CsCeReN4 in P21/m by r2SCAN shifted to the HSE06 gap -> n$_{∞}$ 2.39, optical permittivity ε$_{opt}$ 5.73, 589 nm refractive index 2.74, double refraction at long wavelengths 0.452, optical anisotropy Δn (589 nm) 0.765, direct absorption edge (α = 1 μm⁻¹) 2.46 eV
Zn$_{2}$Pd$_{9}$Y in P4/mmm by r2SCAN -> atomic volume 15.4 A^3/atom
Cu$_{3}$La$_{4}$Sr$_{8}$O$_{6}$N$_{6}$ in Immm by r2SCAN -> γ (most stable face and termination) 0.58 J m⁻²
Li2MgCoF6 in R3, neutral F vacancy (site 1 of 2), 40-atom cell by DD-r2SCANH -> total spin moment per cell 11 μ_B, largest local magnetic moment (spin contribution) 2.787 μ_B
Li$_{4}$IClBr$_{2}$ in I$\bar{4}$ by r2SCAN -> wavenumber of the lowest-lying optical phonon at the Brillouin zone centre (negative if imaginary) 66.50 1/cm, mean electronic dielectric constant ε$_{∞}$ 2.728, zero-frequency electronic refractive index (directional average) 1.651, linear birefringence (e-ray index minus o-ray index) 0.000
Cs2MnF5 in P4/mmm, +1.5% biaxial strain in the (001) plane, other dimensions held by PBEsol+DMFT (remark: not the ground state) -> largest lasting magnetic moment of any d shell in the paramagnetic regime 3.919 μ_B, instantaneous d-shell moment (maximum over sites) 3.970 μ_B
PtVTa$_{5}$Sb in Pmm2 by SevenNet-l3i5 (machine-learned potential) -> wavenumber of the lowest-lying optical phonon at the Brillouin zone centre (negative if imaginary) 64.26 1/cm
Pd2V2O7 in C2/c by r2SCAN -> distance to the convex hull 51 meV atom⁻¹, E$_{coh}$ per atom 5.14 eV per atom, ρ$_{calc}$ 4.05 g cm⁻³